{"formula": "Ti8Ga4CN3", "sg": "P-3m1", "case": "(10-10) face", "xc": "DFT (r2SCAN)", "remark": "on (10−10), O next to Ti, H to Ga and Ti", "barrier to splitting adsorbed H2O in r2SCAN [eV]": 0.34, "energy of H2O's fragments side by side in r2SCAN [eV]": -2.25, "transition-state energy for splitting H2O in r2SCAN [eV]": -0.546}
{"formula": "V4Ge2C", "sg": "P-62m", "case": "(11-20) face", "xc": "DFT (r2SCAN)", "remark": "on the VGe side of (11−20), O nearest to V, H to Ge", "barrier to splitting adsorbed H2O in r2SCAN [eV]": 0.30, "transition-state energy for splitting H2O in r2SCAN [eV]": -1.003}